Simulation summary

Formula	Symmetry	System	Method	Result	lab value
B2 AlRh	-	-1.5% uniaxial strain along [111], other dimensions held	r2SCAN	D(E) averaged from about 0.2 eV below to about 0.2 eV above E_F 0.229 states/eV per atom; average v_F 5.767 10⁵ m/s; direction-averaged ω_p 4.993 eV; in-plane Drude plasma frequency 4.994 eV; c-axis unscreened plasma energy 4.991 eV; directionally averaged resistivity–mean free path product 17.37 10⁻¹⁶ Ω m²	-
In2Te3	-	2D slab, two layers, turned 180°, Te over Te	LDA	D(E) averaged from about 0.2 eV below to about 0.2 eV above E_F 0.466 states/eV per atom	-
CsCl-type AgCd	-	on the lattice of MgAg	PBEsol	D(E) averaged from about 0.2 eV below to about 0.2 eV above E_F 0.245 states/eV per atom; average v_F 14.73 10⁵ m/s; polycrystalline shear modulus in the Voigt-Reuss-Hill approximation 23.61 GPa; E_Hill 66.21 GPa; second-order elastic constant C11 116.8 GPa; second-order elastic constant C12 110.7 GPa	-
Ta	Im-3m	-0.5% biaxial strain in the (001) plane	PBEsol	D(E) averaged from about 0.2 eV below to about 0.2 eV above E_F 1.300 states/eV per atom; average v_F 6.147 10⁵ m/s; direction-averaged ω_p 9.133 eV; in-plane Drude plasma frequency 9.182 eV; c-axis unscreened plasma energy 9.035 eV; directionally averaged resistivity–mean free path product 4.116 10⁻¹⁶ Ω m²	unstrained Ta (Im-3m): plasma energy = 6.2 eV